Calculated properties

Al₃In₅P₅As₃ (P3m1, trigonal) was studied in DFT-r2SCAN, where its unit cell volume equals 394.4 Å³ and its number of atoms in the cell equals 16.